Calculated properties

Q: What does GGA-PBEsol give for InTe (space group Pnnm)?
A: The unit-cell volume (Z = 4) is 239.7 Å³.

Task: estimate the SevenNet-0 (machine-learned potential) result for YZnGa5 (space group P4/mmm).
Answer: cell volume (7 atoms) 135.3 Å³